FeMnNb6 (space group No. 139) / DFT-r2SCAN / net magnetization 0.00 Bohr magnetons per atom
BiGdO4 (space group No. 15) / DFT-r2SCAN / one-dimensional rms displacement of Gd atoms at 298 K 0.067 Å / one-dimensional rms displacement of Bi atoms at 298 K 0.064 Å / one-dimensional rms displacement of O atoms at 298 K 0.085 Å